Calculated properties

r²SCAN+rVV10 gives KMo2TcTe3 [Pm] (remark: the magnetic order is undecided) a magnetic moment per formula unit of 0.51 μB.
DFT (r2SCAN) gives Au7La3Ge4 [C2/m] a magnetic moment per formula unit of 0.00 μB.
r²SCAN+rVV10 gives Al2HfGe [I4/mmm] a magnetic moment per formula unit of 0.00 μB.
DFT (r2SCAN) predicts that TaSr4N4 [P-1] has a magnetic moment per formula unit of 0.00 μB.
MS2 gives Fe2LaBaO6 [P4/mmm] (remark: doubtful: the run may have ended in a false, metastable or unconverged electronic or spin state; other calculations of this phase find no net moment) a magnetic moment per formula unit of 3.46 μB.
DFT (r2SCAN) gives Mo3Tc [Cmcm] a magnetic moment per formula unit of 0.00 μB.
DFT (r2SCAN) gives MgNa3P [P-3m1] a magnetic moment per formula unit of 0.00 μB.
HSEsol predicts that SnMgAg4Te4 [P4mm] has a magnetic moment per formula unit of 0.00 μB.
DFT-PBEsol predicts that Ti4Li2C5 [P-3m1] has a magnetic moment per formula unit of 0.00 μB.
DFT (r2SCAN) gives Sr6C20P3 [P-1] a magnetic moment per formula unit of 0.00 μB.
hybrid DFT (HSE06) predicts that AuRuF6 [R-3m] (remark: another spin order may be lower) has a magnetic moment per formula unit of 3.00 μB.
PBEsol+U predicts that Gd2CN2O2 [P-3m1] (remark: other calculations of this phase find no net moment) has a magnetic moment per formula unit of 14.0 μB.
DFT (r2SCAN) gives MnAl2 [P4/mmm] a magnetic moment per formula unit of 0.00 μB.
DFT (r2SCAN) gives TiTa3B8 [P6/mmm] a magnetic moment per formula unit of 0.00 μB.
DFT (r2SCAN) predicts that MnMgTe2 [P-4m2] has a magnetic moment per formula unit of 0.00 μB.
DFT (r2SCAN) gives Pt3Pa [P6_3/mmc] a magnetic moment per formula unit of 0.00 μB.
BEEF-vdW predicts that Pt2Co3Ni2Al7 [P2/m] (remark: another spin order may be lower) has a magnetic moment per formula unit of 2.48 μB.
DFT (r2SCAN) predicts that CdCl2-type NiI2 (remark: in its own antiferromagnetic order) has a magnetic moment per formula unit of 0.00 μB.
DFT (r2SCAN) predicts that In2ZnY2 [Amm2] has a magnetic moment per formula unit of 0.53 μB.
DFT (r2SCAN) gives MgIr2PtGe2 [Pnma] a magnetic moment per formula unit of 0.00 μB.
r²SCAN+rVV10 predicts that RuAsSe [Pc] has a magnetic moment per formula unit of 0.00 μB.
r²SCAN+rVV10 predicts that Tl2HfSnSe4 [C2/c] has a magnetic moment per formula unit of 0.00 μB.
PBE+U gives VCdCu5O6 [Cc] a magnetic moment per formula unit of 0.03 μB.
PBEsol+SOC gives Fe2InB2 [Cmmm] a magnetic moment per formula unit of 0.00 μB.